- strontium bismuth oxide (SrBiO₃) (No. 15): r2SCAN + spin-orbit coupling (remark: The undoped crystal's own electrons and holes change the coefficient by 10 μV/K or more up to 10¹⁸ per cm³ at 600 K and up to 10¹⁹ at 900 K, and the second set's often at heavier doping and lower temperature too. Those values, of which some even have their sign reversed, hang on the gap, and on giving electrons and holes the same relaxation time. r2SCAN usually makes a gap too narrow. HSE06 gives these bands a gap of 1.29 eV) undoped conductivity over relaxation time (600 K) 0.0040 ×10¹⁸ per Ω m s, undoped conductivity over relaxation time (900 K) 0.10 ×10¹⁸ per Ω m s
- calcium iron chloride (CaFe₂Cl₆) (No. 12): r2SCAN+U+rVV10 exfoliation energy 11.2 meV/Å², exfoliation energy 45 meV/atom, exfoliation energy from a better stacking 11.9 meV/Å², layer ionisation energy 7.09 eV, layer electron affinity 4.24 eV
- Ag₂CuAl intermetallic (No. 99), (110) slab, 4.3 Å slab: HSE06 (remark: doubtful: it includes the strain energy of another functional's geometry) surface energy 1.06 J/m²
- strontium calcium silicide (SrCa₂Si₆) (No. 12): r²SCAN mean Bader basin volume (Sr) 19.2 Å³, mean Bader basin volume (Ca) 14.7 Å³, mean Bader basin volume (Si) 25.1 Å³
- Rb₂S₂SnTe (No. 12): r2SCAN+rVV10 shifted to the HSE06 gap refractive index at 589 nm (along b) 2.06, refractive index at 589 nm (at 54° from a) 2.18, refractive index at 589 nm (at 17° from c) 2.50
- tetragonal CaTiO3 (I4/mcm), +1.5% uniaxial strain along [110]: PBEsol lowest optical phonon at the zone centre (negative if imaginary) -132.6 cm⁻¹
- α-B (0001) surface (No. 166), B termination above B and B, from the bulk band edges: r²SCAN surface ionization energy 5.84 eV
- aluminum selenide (AlSe) (No. 187): r2SCAN + spin-orbit coupling valence spin splitting 0.00 meV, conduction spin splitting 0.00 meV
- nickel platinum germanide (Ni₂PtGe) (No. 140): r²SCAN field gradient Vzz (Ni) -4.41 ×10²¹ V/m², field gradient's asymmetry (Ni) 0.21, quadrupole coupling size (Ni) 17.3 MHz, highest NQR line (Ni) 8.71 MHz, field gradient Vzz (Ge) -3.52 ×10²¹ V/m², field gradient's asymmetry (Ge) 0.00
- FePt₃ intermetallic (No. 139): r²SCAN colour CIELAB (L*) 85, colour CIELAB (a*) 1, colour CIELAB (b*) 0.00, colour CIELAB (C*) 1
- Y2IrPt3Si4 (P-4m2): r²SCAN electrons per atom (filled shells, Si 3p) 2.9, band centre from the Fermi level (filled shells, Si 3p) -4.54 eV
- zirconium nitride (001) with a copper(111) overlayer: r2SCAN+rVV10 work of separation 2.37 J/m², work of adhesion (at most twice the metal's surface energy) 2.37 J/m², contact angle 73.9 degrees, spacing 2.48 Å
- spinel CoCr₂O₄, calculated at 600 K: r2SCAN+U cubic forces at classical thermal displacements percent of harmonic 20, four phonon percent of heat carrying phonons scattering 7, tunnelling percent of conductivity 3
- Fe2RhIr9 (P4/mmm): r²SCAN mean Bader charge (Fe) 0.91 e, mean Bader charge (Rh) 0.19 e, mean Bader charge (Ir) -0.22 e
- palladium tin sulfide (PdSnS₃) (No. 12), n-type carriers: r2SCAN + spin-orbit coupling Seebeck coefficient at 300 K (doping 1e+18 per cm³) -470 μV/K, Seebeck coefficient at 300 K (doping 1e+19 per cm³) -275 μV/K, Seebeck coefficient at 300 K (doping 1e+20 per cm³) -110 μV/K, Seebeck coefficient at 300 K (doping 1e+21 per cm³) -44 μV/K
- Pd4Be7Si (P-3m1), spin-orbit: if heavy: linear response in r2SCAN electron-phonon coupling λ 0.50
- TaNb3Ru4 (Imm2): LDA (remark: doubtful: it includes the strain energy of another functional's geometry) formation energy -0.20 eV per atom
- silver cobalt iridium fluoride (AgCoIrF₆) (No. 163): r2SCAN+U distance to the next valence band of its spin 0.00 eV
- chalcopyrite CuGaS₂: r²SCAN mean linear thermal expansion (1000 K) 10.6 ppm/K, mean linear thermal expansion (1300 K) 10.7 ppm/K
- bismuth aluminum selenide (BiAlSe) (No. 11): r2SCAN shifted to the HSE06 gap + spin-orbit coupling refractive index at long wavelengths 3.36, electronic permittivity 11.3, refractive index at 589 nm 3.63, birefringence at long wavelengths 0.991, birefringence at 589 nm 0.462, onset of direct absorption at 1 per μm 0.63 eV
- strontium calcium manganese oxide (Sr₆CaMn₄O₁₃) (No. 4): r2SCAN+U field gradient Vzz (Ca) -1.69 ×10²¹ V/m², field gradient's asymmetry (Ca) 0.49, quadrupole coupling size (Ca) 1.67 MHz, highest NQR line (Ca) 0.348 MHz
- ZrNiAu (I4mm): r²SCAN shear modulus 56 GPa, Young's modulus 151 GPa
- K₁₈Pr₁₆S₃₂Se₃ (No. 3): r2SCAN+rVV10 (remark: 4f moments left out) magnetic moment 0.00 μB per atom
- 2H-MoS₂ (No. 194), Gd_Mo: DD-RSH-CAM (remark: further charges may be stable; 4f levels left out) transition level above valence band (0/-1) 0.10 eV, transition level below conduction band (0/-1) 1.38 eV